First-principles data

Mg3Ni2CuIn3 [P-62m] / r2SCAN / mean Bader basin volume (Mg): 6.0 Å³ / mean Bader basin volume (Ni): 18.9 Å³ / mean Bader basin volume (Cu): 24.4 Å³ / mean Bader basin volume (In): 24.1 Å³